Computed values

crystal	space group	theory	remark	result
FrZnCrF6	Imma	HSE	-	computed smallest direct gap 5.41 eV; bandgap calculated with spin–orbit coupling (SOC) 5.39 eV
Ag2NbV2S6	P-1	HSE	-	computed smallest direct gap 0.93 eV
K2LaSmSe4	P2/m	HSE	4f levels left out	computed smallest direct gap 2.81 eV
TlCaO2Cl	P21/m	HSE	-	computed smallest direct gap 3.56 eV; bandgap calculated with spin–orbit coupling (SOC) 3.16 eV; computed lowest direct bandgap including spin-orbit interaction 3.57 eV
Rb3KCu2Sb2	Pm	HSE	-	computed smallest direct gap 1.87 eV; bandgap calculated with spin–orbit coupling (SOC) 1.82 eV; computed lowest direct bandgap including spin-orbit interaction 1.86 eV
La2WO6	P212121	r²SCAN	-	computed smallest direct gap 3.66 eV; bandgap calculated with spin–orbit coupling (SOC) 3.60 eV
elpasolite Rb2KGaF6	Fm-3m	HSE	-	computed smallest direct gap 8.46 eV
KAg2AsBr6	R3	HSE	-	computed smallest direct gap 3.07 eV; bandgap calculated with spin–orbit coupling (SOC) 2.98 eV